Computed values

Formula; Space group; Method; Result
hexagonal Mg3Ru2Ga3; P-62m; DFT (r2SCAN); cell volume (Z = 1) 130.6 Å³
monoclinic K2BeICl3; P21; DFT (r2SCAN); cell volume (Z = 2) 436.7 Å³
orthorhombic TaNb2AsBi2; Imm2; hybrid DFT (HSE06); "cell volume 499.1 Å³; number of formula units Z 4"
orthorhombic Ga2AlSb2P; Imm2; DFT (r2SCAN); "cell volume 309.6 Å³; number of formula units Z 2; volume per atom 25.80 Å³"
La2YLuO6; P3m1; DFT (PBE); cell volume (10 atoms) 148.3 Å³
monoclinic niobium dioxide bromide; P21/m; r²SCAN+rVV10; cell volume (8 atoms) 138.4 Å³
Y6P3SeS2; C2/m; DFT (r2SCAN); cell volume (Z = 2) 541.0 Å³
orthorhombic zinc monosulfide; Pmmn; Stillinger-Weber (force field); "cell volume 282.9 Å³; number of formula units Z 6; volume per atom 23.58 Å³"
monoclinic Ni3AlSn; P21/c; DFT (r2SCAN); cell volume (80 atoms) 1052 Å³
MgCdRh2Ge; Cm; N12; cell volume (10 atoms) 169.7 Å³
Ca2Au2AsP; Cm; HISS; "cell volume 263.0 Å³; number of formula units Z 2"
tetragonal NbSiSb; P4/nmm; DFT (r2SCAN); cell volume (6 atoms) 109.7 Å³
rhombohedral RaHf(BO3)2; R-3c; DFT (r2SCAN); cell volume (hexagonal axes, Z = 6) 802.2 Å³
orthorhombic zirconium disilicide; Fddd; DFT (r2SCAN); "cell volume 398.1 Å³; number of formula units Z 8"
rhombohedral Hf2NbFe8Al; R3m; DFT (r2SCAN); cell volume (hexagonal axes, 36 atoms) 495.4 Å³
B1 zirconium(III) nitride; -; DFT (r2SCAN); cell volume (8 atoms) 96.56 Å³